Calculated properties

Ti4AgAl3 in I4/mmm, on the lattice of Sc4AgAl3; PBEsol+DMFT; Sommerfeld parameter γ: 38.928 mJ/(mol K²)
Pt3CoFe4 in #123, lattice fixed to that of Fe4CoNi3; PBEsol+DMFT; Sommerfeld parameter γ: 73.152 mJ/(mol K²)
SnIrRhHf in #216; PBEsol+DMFT; Sommerfeld parameter γ: 7.540 mJ/(mol K²)
Co4Mo in #12; PBEsol+DMFT; Sommerfeld parameter γ: 49.570 mJ/(mol K²)
Fe2Co5 in Immm; PBEsol+DMFT; Sommerfeld parameter γ: 80.15 mJ/(mol K²)
RhTa5 in #123; PBEsol+DMFT; Sommerfeld parameter γ: 12.492 mJ/(mol K²)
WMo3 in Fm-3m, at 5 GPa; PBEsol+DMFT; Sommerfeld parameter γ: 6.592 mJ/(mol K²)
InFe2Nb(110) slab in #225, 6.4-Å-thick slab; PBEsol+DMFT; Sommerfeld parameter γ: 55.08 mJ/(mol K²)
Zn2Ni2SrBaGe4 in #21, pressure: 4 GPa; PBEsol+DMFT; Sommerfeld parameter γ: 13.37 mJ/(mol K²)
Ga2InFe6Ti3 in #71; PBEsol+DMFT; Sommerfeld parameter γ: 65.81 mJ/(mol K²)
Ni2LaMgSb2 in #164; PBEsol+DMFT; Sommerfeld parameter γ: 8.706 mJ/(mol K²)
TiPtHg in P4/nmm, +3.6% shear strain between [100] and [001]; PBEsol+DMFT; Sommerfeld parameter γ: 7.326 mJ/(mol K²)
V6TeSe in #200; PBEsol+DMFT; Sommerfeld parameter γ: 16.272 mJ/(mol K²)
Ru3CuNi2Pt2 in #69; PBEsol+DMFT; Sommerfeld parameter γ: 43.792 mJ/(mol K²)
Sc2FeSi2 in C2/m, (010) surface, 3.9 Å film; PBEsol+DMFT; Sommerfeld parameter γ: 10.535 mJ/(mol K²)
Al5Ru in #164; PBEsol+DMFT; Sommerfeld parameter γ: 6.768 mJ/(mol K²)